Simulation summary

1. orthorhombic AlBiO4 (space group Cmmm): GGA-PBEsol unit cell volume 135.5 Å³, number of atoms in the cell 12, volume per atom 11.29 Å³